{"compound": "SiGeO₄", "space_group": "Pnc2", "method": "DFT (PBEsol)", "ε(0)": 12.9}
{"compound": "CuGaTeSe", "space_group": "I212121", "method": "r2SCAN and r2SCAN+rVV10", "ε(0)": 12.9}
{"compound": "NdGaO3", "space_group": "Pnma", "method": "r2SCANh", "ε(0)": 19.7, "expt.": "static permittivity 22 (at microwave frequency)"}
{"compound": "Na2AuAs", "space_group": "Cmcm", "method": "DFT (r2SCAN)", "ε(0)": 20.9}
{"compound": "Ba2CuTeO6", "space_group": "I4/mmm", "method": "r2SCAN and HSE06", "ε(0)": 16.8}
{"compound": "CuInF₆", "space_group": "R3̄", "method": "r2SCAN and HSE06", "ε(0)": 6.2}
{"compound": "MnSi₃P₅", "space_group": "P1", "method": "DFT (r2SCAN)", "ε(0)": 21.8}
{"compound": "BaSrScSbO₆", "space_group": "F4̄3m", "method": "DFT (PBEsol)", "ε(0)": 36.5}
{"compound": "potassium tetraselenoantimonate", "space_group": "R3c", "method": "r2SCAN and r2SCAN+rVV10", "ε(0)": 7.4}
{"compound": "zinc nitride fluoride", "space_group": "Pna2₁", "method": "DFT (r2SCAN)", "ε(0)": 7.7}
{"compound": "Li₂NiO₃", "space_group": "C2/m", "method": "r2SCAN+U", "ε(0)": 15.8}
{"compound": "Ga₂SiS", "space_group": "I4̄2d", "method": "DFT (r2SCAN)", "ε(0)": 13.9}